{"formula": "trigonal SnMnNP", "sg": "P3m1", "xc": "DFT-PBEsol", "unit cell volume (4 atoms) [Å³]": 64.20, "volume per atom [Å³]": 16.05}
{"formula": "tetragonal ZnCd₂Se₃", "sg": "I4̄m2", "xc": "PET-OMat-S (machine-learned potential)", "unit-cell volume (Z = 2) [Å³]": 332.3}
{"formula": "trigonal LaBa₂S₃", "sg": "P3̄m1", "xc": "MS-B86bl", "unit cell volume [Å³]": 182.1, "number of atoms in the cell": 6}
{"formula": "hexagonal AuBa", "sg": "P6₃/mmc", "xc": "DFT-r2SCAN", "cell volume [Å³]": 139.5, "number of formula units Z": 2}